* Fe₂LiSi (Fm-3m): DFT-PBEsol frequency of the lowest Γ-point optical mode (negative values denote imaginary frequencies) 219.5 cm⁻¹
* Ag2CoGaF7 (Imma): r²SCAN+U electron m* (∥ a) 0.51 m₀, conduction-band effective mass along b 0.53 m₀, electron m* (∥ c) 0.54 m₀
* Ga₄GeSb₂Te (I-42m): Boltzmann equation in r²SCAN+rVV10 off-diagonal fraction κOD/κL at 300 K (BTE, r2SCAN) 0.79 %, lattice thermal conductivity anisotropy ratio κ_max/κ_min at 300 K (BTE, r2SCAN) 1.14, minimum principal component of κph(300 K) from the BTE at the r²SCAN level 12.29 W/(m K), mean relative phonon linewidth at 300 K (BTE, r2SCAN) 0.76 %, orientation-averaged phonon thermal conductivity at 300 K from r²SCAN Boltzmann transport calculations 13.43 W/(m K)
* AsSCl (P3m1): r²SCAN+D3(BJ) (remark: without LO-TO splitting) maximum zone-center phonon frequency (no LO-TO splitting) 351 cm⁻¹
* C₈H₆I₄ (P-1): rVV10 frequency of the lowest Γ-point optical mode (negative values denote imaginary frequencies) 28.14 cm⁻¹
* Sr2WO5 (C2/c), +2.4% biaxial strain in the (001) plane: GAM (remark: doubtful) strain-induced change in total energy 7.524 meV atom⁻¹, average in-plane normal stress (+ tensile, − compressive) 3.584 GPa
* V₆Li₂O₁₃ (C2/m): r²SCAN+U log-log slope of magnetic moment versus volume 0.54, bulk modulus (K) 111 GPa
* SnGaIrCa (Amm2): DFT-r2SCAN average net Bader charge per Ca atom 1.39 e, average net Bader charge per Ir atom -1.62 e, average net Bader charge per Ga atom 0.17 e, average net Bader charge per Sn atom 0.06 e
* TaAg₃SSe₃ (R3m), +2% biaxial strain in the (11-20) plane: DFT-PBEsol calculated band gap 1.41 eV
* Pt₂PdMg₃ (P4/mmm): DFT-r2SCAN interband ε2 at 3 eV 9.2, interband ε2 at 5 eV 4.6
* trigonal HfSe₂(0001) on a tetragonal ZnCN₂(110) substrate: r²SCAN+rVV10 ideal work of separation 0.276 J m⁻², minimum atom–atom distance between film and substrate 2.97 Å, interface dipole -0.403 eV
* In₂Cu₁₇ (R-3m), neutral missing indium atom, In-rich: DFT-r2SCAN energy of formation with atoms fixed at their unrelaxed positions 1.91 eV
* ZnCu₂GeTe₂S₂ (C2): DFT-r2SCAN mean atomic volume 22.5 Å^3/atom
* AlCu₃Se₄ (I-42m): DFT-r2SCAN mean imaginary dielectric constant ε₂ due to interband transitions at wavelengths of 800 to 2500 nm 12
* IrCuCsBr₆ (C2): r²SCAN+rVV10 electron eff. mass (2° off the (100) normal) 6.1 m₀, effective electron mass at 2° to the c direction 10 m₀, conduction-band effective mass along b 18 m₀
* Ti₂ZrGeO₈ (C222), neutral missing oxygen atom (next to 2 Ti and 1 Zr), 72-atom cell, from the pure elements: DFT (LDA) (remark: doubtful: it includes the strain energy of another functional's geometry) energy of formation 5.86 eV